[PW91] α-quartz SiO2: volume of the unit cell (9 atoms) = 120.6 Å³, volume per atom = 13.40 Å³
[PBEsol] Al3GaN3As (Amm2): volume of the unit cell (16 atoms) = 210.1 Å³
[non-SCC DFTB (tight binding)] C (P43212): volume of the unit cell = 68.70 Å³, number of atoms in the cell = 12
[r2SCAN] SbNbO4 (Cmc21): volume of the unit cell = 334.5 Å³, number of atoms in the cell = 24
[r²SCANh] Ba2CaPoO6 (P1): volume of the unit cell = 1270 Å³, number of formula units Z = 8
[r²SCAN+rVV10] SmHIBr (R3m): volume of the unit cell (hexagonal axes) = 304.6 Å³, number of formula units Z = 3
[PBEsol] TiCo3Ni5 (Imm2): volume of the unit cell (Z = 2) = 193.5 Å³, volume per atom = 10.75 Å³
[r²SCAN+rVV10] RbAg3Te2 (P-3m1): volume of the unit cell (6 atoms) = 207.6 Å³